Computed values

Formula & Symmetry & Method & Result \\
\hline
La2O2Te & I4/mmm, tetragonal & G0W0@r2SCAN (with r2SCAN's spin-orbit coupling added) & computed least direct gap by G0W0 with spin-orbit coupling 3.68 eV; computed excess of the least direct gap over the band gap by G0W0 with spin-orbit coupling 0.51 eV \\
C6O2Cl6 & P-1, triclinic & r2SCAN+D4 & density 2.02 g/cm³ \\